{"compound": "C14 LaOs2", "method": "PET-OMATPES (a learned potential that was trained on r²SCAN), at its own relaxed structure and not DFT's", "ΔEf [eV per atom]": -0.1}
{"compound": "trigonal Bi4CuTe7", "space_group": "#164", "method": "r²SCAN+rVV10", "ΔEf [eV per atom]": -0.2}
{"compound": "monoclinic Co5IrTe12", "space_group": "#12", "method": "r²SCAN+rVV10", "ΔEf [eV per atom]": -0.2}
{"compound": "orthorhombic Ca6Pd5", "space_group": "#71", "method": "r2SCAN", "ΔEf [eV per atom]": -0.6}